DFT-PBEsol gives YTaS4 (space group P-4m2, #115) a cell volume of 122.1 Å³ and a number of atoms in the cell of 6.

TPSS gives KIn2Ga (space group F-43m, #216) a cell volume of 426.1 Å³ and a number of formula units Z of 4.

DFT (r2SCAN) gives Mg3Zr4N7 (space group R3m, #160) a cell volume (hexagonal axes) of 529.2 Å³ and a number of formula units Z of 3.

vdW-DF3-opt1 gives Y2PS (space group C2/m, #12) a cell volume (Z = 2) of 172.2 Å³.